DFT results

compound; symmetry; case; method; remark; formation energy E_f [eV]
triclinic FeCs4O3; P-1, no. 2; neutral interstitial O, 32-atom supercell, elemental reference states; r2SCAN+rVV10; doubtful: it includes the strain energy of another functional's geometry; -3.10
monoclinic In6P2AsSb3; Pm, no. 6; neutral Sb on the In site (site 6 of 6), 24-atom supercell, elemental reference states; DFT-HSE06; doubtful: it includes the strain energy of another functional's geometry; 1.76
In3Se2; R-3m; neutral Ar interstitial, 35-atom cell, In-rich; PET-MAD-S 1.6 (machine-learned potential); -; 2.06
rhombohedral MgHfB2O6; R-3, no. 148; neutral O vacancy defect, O-rich conditions; DFT-r2SCAN; -; 6.92
orthorhombic CoFe14Ge; Cmmm, no. 65; neutral Fe vacancy defect (site 1 of 6), 32-atom supercell, elemental reference states; DFT-r2SCAN; -; 2.28
orthorhombic AlTi3C; Cmcm, no. 63; neutral interstitial Al, 30-atom supercell, elemental reference states; DFT (LDA); doubtful: it includes the strain energy of another functional's geometry; 2.08
YTiSi; P4/nmm; neutral Y vacancy, Y-rich; DFT-r2SCAN; -; 3.67
triclinic MnC2N2S2; P-1, no. 2; neutral N on the C site, 28-atom supercell, elemental reference states; r2SCAN+rVV10; -; 0.70